* CdMgTe4Zn2 (I-42m): DFT-r2SCAN (remark: signs depend on the cell's orientation) second-harmonic coefficient (d14) 39.2 pm/V
* SiTe (Cmc21): DFT-r2SCAN (remark: signs depend on the cell's orientation) second-harmonic coefficient (d33) -555 pm/V, second-harmonic coefficient (d32) -93.4 pm/V, second-harmonic coefficient (d31) -50.6 pm/V
* LaBiO2S (P3m1): DFT-r2SCAN (remark: signs depend on the cell's orientation) second-harmonic coefficient (d31) 17.5 pm/V, second-harmonic coefficient (d22) 14.4 pm/V, second-harmonic coefficient (d33) 2.00 pm/V
* AlCuSe4Zn2 (I-42m): DFT-r2SCAN (remark: signs depend on the cell's orientation) second-harmonic coefficient (d14) -13.5 pm/V
* Ag2GeS2Se (Cmc21): DFT-r2SCAN (remark: signs depend on the cell's orientation) second-harmonic coefficient (d33) 63.0 pm/V, second-harmonic coefficient (d31) -38.3 pm/V, second-harmonic coefficient (d32) -34.0 pm/V
* As3PRu2 (Pm): DFT-r2SCAN (remark: signs depend on the cell's orientation) second-harmonic coefficient (d11) -73.0 pm/V, second-harmonic coefficient (d33) 44.3 pm/V, second-harmonic coefficient (d32) 37.4 pm/V, second-harmonic coefficient (d13) -16.1 pm/V, second-harmonic coefficient (d12) -13.3 pm/V, second-harmonic coefficient (d31) 9.88 pm/V
* tetracalcium phosphate (Ca4O9P2): DFT-r2SCAN (remark: signs depend on the cell's orientation) second-harmonic coefficient (d14) -0.08 pm/V, second-harmonic coefficient (d16) -0.08 pm/V, second-harmonic coefficient (d22) 0.04 pm/V, second-harmonic coefficient (d23) -0.03 pm/V